Crystal, Space group, System, Functional, Remark, Result
HgMnTeO₆, P312, -, r²SCAN+U, -, volumetric mass density 7.17 g/cm3; energy relative to competing phases -39 meV/atom
Sr₂Pt₃AuGe₄, P-4m2, -, r2SCAN meta-GGA, -, Drude plasma energy ħΩ_p 4.67 eV; Fermi velocity vF (rms) 6.40 ×10⁵ m/s; resistivity–mean free path product (ρλ) 15.1 ×10⁻¹⁶ Ω m²; smallest intraband plasma frequency 2.82 eV; largest intraband plasma frequency 5.36 eV; product of resistivity and electron mean free path along the most favourable axis 11.4 ×10⁻¹⁶ Ω m²
Fe₄Ir, I4/m, -, r2SCAN meta-GGA, -, E_form -0.13 eV atom⁻¹
elpasolite Cs₂NaScF₆, -, oxygen-for-fluorine substitution, r²SCAN with HSE06 band edges, -, double donor level (+/2+) below Ec 9.13 eV; donor level (0/+) above Ev 1.81 eV; donor ionization energy (0/+) 7.64 eV; acceptor ionization energy (-/0) 4.59 eV; acceptor level (-/0) below Ec 4.85 eV
B20 PdGa, -, -, r2SCAN meta-GGA, -, bulk modulus 148 GPa
GaSe₂, P-1, -, r²SCAN+rVV10, -, volumetric mass density 4.92 g/cm3; energy relative to competing phases 89 meV/atom; energy of cohesion 3.30 eV atom⁻¹
ScZnSn, P6₃/mmc, -, PBEsol + SOC, -, highest phonon energy ħω_max 30 meV
Rb₃SbSe₄, I-43m, -, r²SCAN+rVV10, -, ΔE_hull 11 meV/atom; energy of cohesion 3.03 eV atom⁻¹; volumetric mass density 4.15 g/cm3; formation energy with SOC -1.020 eV atom⁻¹
Sr₃PdGa₁₀O₂₀, C2/m, -, r2SCAN meta-GGA, -, bulk modulus 109 GPa
Ta2B on diamond(001), -, -, r2SCAN meta-GGA, -, areal energy density of the interface 3.80 J m⁻²
Ni₂MnSnO₆, R3, -, r2SCAN meta-GGA, -, ⟨μ_spin(Mn)⟩ including induced moments 2.96 Bohr magnetons
ZrNb2Al, P4/mmm, -, HSE06 hybrid DFT, -, volume 18.7 Å³ per atom
HfZrO4, P-4m2, -, G0W0 with spin-orbit coupling, -, calculated band gap 6.41 eV
CaHfCu₁₀, Pmmm, -, r2SCAN meta-GGA, -, absorption cross section per unit volume of a small sphere in water from 400 to 700 nm 25 μm²/μm³; absorption cross section per unit volume of a small sphere in water from 700 to 1350 nm 3.4 μm²/μm³
Ba₂MgBiSb, Cmc2₁, -, GW (G0W0@r²SCAN), -, calculated smallest valence-to-conduction band separation at the same k-point 1.53 eV; VBM quasiparticle weight Z 0.76; quasiparticle residue at the bottom of the conduction band 0.77; calculated band-gap energy (incl. SOC) 1.19 eV; calculated smallest same-k valence-to-conduction gap with SOC 1.23 eV
Hf₂(PO₄)₂(SO₄), Cc, -, r2SCAN meta-GGA, signs depend on the cell's orientation, r11 (ionic) 0.78 pm/V; r62 (ionic) 0.32 pm/V; r23 (ionic) -0.12 pm/V; r51 (ionic) 0.09 pm/V; r53 (ionic) 0.33 pm/V; r13 (ionic) -0.01 pm/V
Ba₂TaO₅, Pnma, -, r2SCAN meta-GGA, the magnetic order is undecided, net magnetic moment μ 0.12 μB/atom
HfSnSe₄, C2/m, -, r²SCAN+rVV10, -, phonon contribution to the Helmholtz free energy (T = 50 K) 23 meV/atom; phonon contribution to the Helmholtz free energy (T = 100 K) 17 meV/atom; phonon contribution to the Helmholtz free energy (T = 200 K) -9 meV/atom; phonon contribution to the Helmholtz free energy (T = 298 K) -46 meV/atom; phonon contribution to the Helmholtz free energy (T = 600 K) -203 meV/atom; phonon contribution to the Helmholtz free energy (T = 1000 K) -470 meV/atom
NiAu₃, P4/mmm, "-4.5% biaxial strain in the (001) plane, other dimensions held", EAM (force field), without LO-TO splitting, highest-frequency Γ mode without LO–TO splitting 235 cm-1
MgCoO(PO₄), P-1, -, r²SCAN+U, -, stiffness matrix element C11 243 GPa; stiffness matrix element C12 85.3 GPa; stiffness matrix element C13 83.8 GPa; stiffness matrix element C22 188 GPa; stiffness matrix element C23 91.5 GPa; stiffness matrix element C33 234 GPa
Ag2SiO3, P212121, interstitial H, DD-RSH-CAM, -, donor level (0/+) above Ev 3.06 eV; donor ionization energy (0/+) 0.09 eV
sarabauite (CaSb₁₀O₁₀S₆), -, "tin-for-antimony substitution, site 8f at 0.23 0.41 0.13", HSE06 hybrid DFT, "The perfect crystal gains by a distortion that a defect or a carrier set off in another calculation, so it is probably unstable at 0 K, and these numbers are for the undistorted form", transition level (-/+) above Ev 0.93 eV; transition level (-/+) below Ec 1.58 eV
Cu₂In₂TeS₃, C2, -, r²SCAN + SOC, "The undoped crystal's own electrons and holes change the coefficient by 10 μV/K or more up to 10¹⁹ per cm³ at 600 K and up to 10²⁰ at 900 K, and the second set's often at heavier doping and lower temperature too. Those values, of which some even have their sign reversed, hang on the gap, and on giving electrons and holes the same relaxation time. r2SCAN usually makes a gap too narrow. HSE06 gives these bands a gap of 1.01 eV", lowest principal conductivity over scattering time at 300 K without doping 0.0028 ×10¹⁸ per Ω m s; lowest principal conductivity over scattering time at 600 K without doping 0.19 ×10¹⁸ per Ω m s; lowest principal conductivity over scattering time at 900 K without doping 0.91 ×10¹⁸ per Ω m s
ScMoO4F, C2/m, -, r2SCAN meta-GGA, -, magnitude of the Mo quadrupole coupling constant 0.682 MHz; highest ν_NQR(Mo) 0.196 MHz; main component Vzz of the EFG tensor at F 3.20 ×10²¹ V/m²; EFG asymmetry parameter η at the F site 0.71
Sc₃N₂, P-3m1, +0.5% biaxial strain in the (0001) plane, rSCAN, -, N(E) within ~0.2 eV of EF 0.320 states/eV per atom
Fe2P2O7, C2/m, -, r²SCAN+U, -, main component Vzz of the EFG tensor at Fe 15.8 ×10²¹ V/m²; EFG asymmetry parameter η at the Fe site 0.89; main component Vzz of the EFG tensor at P 6.54 ×10²¹ V/m²; EFG asymmetry parameter η at the P site 0.03
Bi₂SbAsO₈, P-1, -, HSE06 hybrid DFT, -, net magnetic moment μ 0.00 μB/atom
LaPtGa2Al, Imm2, -, r2SCAN meta-GGA, -, absorption cross section per unit volume of a small sphere in water from 400 to 700 nm 17 μm²/μm³; absorption cross section per unit volume of a small sphere in water from 700 to 1350 nm 5.1 μm²/μm³
Sr3Ni2Rh7, R-3m, -, r2SCAN meta-GGA, -, ⟨V_Bader⟩(Sr) 16.6 Å3; ⟨V_Bader⟩(Ni) 12.6 Å3; ⟨V_Bader⟩(Rh) 19.5 Å3
LiSrSbS₃, P2₁/c, at 300 K, r2SCAN meta-GGA, -, cubic anharmonic force as a percentage of the harmonic force at classical thermal displacements 22; Γ_4ph as a percentage of Γ_total for heat-carrying phonons 6; percentage of lattice thermal conductivity from wave-like tunnelling 14
Fe₆InRh₅O₁₈, P-31m, -, r²SCAN+U, -, E_form -1.38 eV atom⁻¹
Y₄NS₃, I4/mmm, -, r2SCAN meta-GGA, -, Y-4d N(EF) per eV per Y atom 0.58; N-2p N(EF) per eV per N atom 0.071; S-3p N(EF) per eV per S atom 0.054